Calculated properties

Compound	Symmetry	Case	Functional	Remark	Result	observed
Cu0.35Ag0.65GaTe2	I-42d	random alloy	r2SCAN+rVV10	-	enthalpy of mixing 5.7 meV/atom; enthalpic interaction parameter 0.100 eV per shared site; density ρ 5.98 g/cm3; deviation from Vegard's law, (V − V$_{Vegard}$)/V$_{Vegard}$ 0.0 %	-
tetragonal BiOBr	-	-1.5% biaxial strain parallel to (001)	HSE06+D3	-	computed minimum vertical band gap 3.758 eV; median optical excitation energy 6.907 eV; strain-induced change in total energy 4.874 meV/atom; mean in-plane stress (negative in compression) -2.389 GPa	unstrained BiOBr (P4/nmm): smallest direct gap 3.0 eV (293 K, optical absorption)
monoclinic TmNiO$_3$	-	-	r2SCAN+U	-	hole effective mass at 15° from the normal to the ab plane 0.44 mₑ; hole effective mass along the b axis 1.1 mₑ; m* of holes at 15° from the a-axis 1.7 mₑ	-
tetragonal Mg$_{14}$CdZnO$_{16}$	P4/mmm, No. 123	-	r2SCAN	-	centre wavenumber of the strongest Raman band 646 1/cm; area percentage of the strongest Raman peak 28; Raman scattering efficiency S of the strongest mode 4.2 ×10⁻⁹ per cm per sr; differential Raman cross section per unit volume summed over all lines 15 ×10⁻⁹ per cm per sr; average electronic dielectric constant 3.23	-
triclinic Y$_2$MoO$_7$	P$\bar{1}$, No. 2	-	r2SCAN+rVV10	-	magnetic moment per atom 0.00 μ_B/atom	-
GdVO4	I41/amd	temperature: 300	HSE06	-	relative contribution of four-phonon processes to the scattering of heat-carrying modes at 300 K, from the Boltzmann transport equation with HSE06 6.3 %; phonon mean free path at 50% cumulative lattice thermal conductivity at 300 K (BTE, HSE06) 35.9 nm	-
tetragonal V$_4$Co$_5$As$_5$	I$\bar{4}$, No. 82	-	r2SCAN	-	E$_{hull}$ 0.0 meV/atom; E$_{coh}$ 4.49 eV atom⁻¹; density ρ 7.24 g/cm3	-
monoclinic Rb$_2$Ga$_2$Sb$_2$Se	C2/m, No. 12	-	r2SCAN	-	r²SCAN energy gap without spin-orbit interaction 0.25 eV	-
tetragonal YScMn$_2$Si$_2$	P4mm, No. 99	-	r2SCAN	-	bulk modulus B$_0$ 89 GPa	-
monoclinic SnPSe$_3$	P2$_1$/c, No. 14	Si$_{Sn}$ defect, 1-in-8 replacement	LDA	-	substitution energy E$_{sub}$ 1.20 eV	-
La6YAl	P4/mmm	-	r2SCAN	-	nearest-neighbour bond length d(La–Al) 3.55 Å; NN La–La separation 3.55 Å; nearest-neighbour bond length d(La–Y) 3.58 Å	-
Ir(111) bonded to MgF$_2$(100) (rutile structure)	-	-	r2SCAN+rVV10	this method failed a lab check: a work of adhesion's change between two substrates	ideal work of separation (W$_{sep}$) 0.35 J m-2; work of adhesion W$_{ad}$ (at most 2γ_metal) 0.35 J m-2; equilibrium contact angle 152 °	-
monoclinic InCrCl$_6$	C2, No. 5	600 K	r2SCAN+U+rVV10	-	κ$_{lat}$ 1.5 W/m·K; isotopically pure κ$_{ph}$ 1.5 W/m·K; phonon thermal conductivity κ$_{ph}$ in grains of size 100 nm 1.2 W/m·K; lattice thermal diffusivity (D$_{lat}$) 0.92 mm²/s; ρc_v 1.67 MJ/(m³ K); heat-capacity-weighted anharmonic linewidth-to-frequency ratio in percent 3.7	-
CsPaH2Cl8	P-1	-	r2SCAN+rVV10	-	average Bader charge of Cs 0.89 e; average Bader charge of Pa 2.67 e; average Bader charge of H 0.35 e; average Bader charge of Cl -0.53 e	-
rhombohedral MgCdHg$_3$Te$_5$	R3m, No. 160	-	PET-OMat-S (machine-learned potential)	-	volume per atom 36.4 Å3/atom	-
rhombohedral BaTiF$_6$	R$\bar{3}$m, No. 166	O$_{F}$ defect	HSE06	-	acceptor level (0/−) above E$_v$ 3.49 eV; acceptor level (0/−) below E$_c$ 3.22 eV	-
monoclinic K$_4$NiPdS$_4$	C2/m, No. 12	-	LDA	-	computed band gap 0.55 eV	-
triclinic CuNbO$_3$F(001) slab	P$\bar{1}$, No. 2	terminated by O over O and Cu	r2SCAN	-	energy of occupied surface states above the valence band maximum 0.39 eV; lowest empty surface level below the bottom of the conduction band 0.61 eV; half the trace of the surface stress tensor (tensile positive) 1.4 N/m	-
CaRu2GeN	Cmcm	-	r2SCAN	-	volume per atom 15.4 Å3/atom	-
rhombohedral SiAsH	R3m, No. 160	-	rev-vdW-DF2	-	E$_{form}$ 0.02 eV atom⁻¹	-
orthorhombic NiRu$_3$Co$_2$	Amm2, No. 38	+3% biaxial strain parallel to (100)	PBEsol+DMFT	-	largest screened d-shell local moment in the paramagnetic phase 0.662 Bohr magnetons; max. d-shell μ$_{inst}$ 1.628 Bohr magnetons; mass enhancement m*/m 1.720	-
K2NiF4-type Ba$_2$SnO$_4$	-	600 K	r2SCAN	-	κ$_{lat}$ (a axis) 3.3 W/m·K; b-direction phonon thermal conductivity k$_{ph}$ 3.3 W/m·K; lattice thermal conductivity along the c axis 2.5 W/m·K	-
orthorhombic Cd$_2$GeO$_4$	Pnma, No. 62	-	HSE06, of the electrons alone, at long wavelengths	-	refractive index anisotropy (Δn) 0.026; n 1.769	-
CsH3Se2O8	P21/c	-	r2SCAN	-	bulk modulus B$_0$ 14 GPa	-